With LDA, we obtain for Ga₃Ru₂Y [P6/mmm, #191] a unit cell volume of 97.58 Å³ and a number of formula units Z of 1.
Calculations on CdCu₂I₄ [P-42m, #111] with PET-OMat-S (machine-learned potential) yield a unit cell volume of 239.8 Å³ and a number of atoms in the cell of 7.